Computed values

Within PET-OMat-S (machine-learned potential), orthorhombic Hf8Zr4Al3Ga (#42) is found to have a volume of the conventional unit cell of 1345 Å³ and a number of atoms in the cell of 64.

rhombohedral dibismuth tritelluride (#166) was studied in revPBE (remark: it relaxed far from the starting structure), where its volume of the conventional unit cell (hexagonal axes, 15 atoms) equals 739.5 Å³ and its volume per atom equals 49.30 Å³.

orthorhombic MnGe2Cr2O6 (#58) was studied in PBE+U, where its volume of the conventional unit cell equals 282.7 Å³ and its number of formula units Z equals 2.

Within r2SCAN, Na2GeN2 (I4/mmm) is found to have a volume of the conventional unit cell (Z = 2) of 162.7 Å³ and a volume per atom of 16.27 Å³.

trigonal Li3Ag14GaBr18 (#157) was studied in r²SCAN+D4, where its volume of the conventional unit cell equals 995.8 Å³ and its number of formula units Z equals 1.

Within r2SCAN, CaMnO2 (I-42d) is found to have a volume of the conventional unit cell of 238.1 Å³, a number of atoms in the cell of 16 and a volume per atom of 14.88 Å³.

Nb5Ga3 (I4/mcm) was studied in PET-OMATPES (a learned potential that was trained on r²SCAN), at its own relaxed structure and not DFT's, where its volume of the conventional unit cell equals 543.4 Å³ and its number of atoms in the cell equals 32.

Within rev-vdW-DF2, monoclinic Hf2Sn3S9Se (#8) is found to have a volume of the conventional unit cell of 693.1 Å³ and a number of atoms in the cell of 30.

ε-Ti2N (P42/mnm) was studied in PET-OMAD-S (machine-learned potential), where its volume of the conventional unit cell (Z = 2) equals 72.11 Å³.

LaLuCu2O2S2 (P4mm) was studied in PBEsol, where its volume of the conventional unit cell (8 atoms) equals 121.4 Å³.

Within PBE+D3(BJ), zinc blende carborundum is found to have a volume of the conventional unit cell (Z = 4) of 81.96 Å³.

Within PBEsol, ZrTiSi4 (C2/m) is found to have a volume of the conventional unit cell of 364.1 Å³ and a number of formula units Z of 4.